DFT results

r2SCAN meta-GGA gives InNaTe2 (space group I4/mcm) a density of 5.13 g/cm³, a formation energy with respect to competing phases of 7 meV per atom and a crystal binding energy relative to isolated atoms of 2.75 eV atom⁻¹.

HSE06 hybrid DFT gives CaTe4Y2 (space group P2/m) a computed energy band gap of 1.22 eV.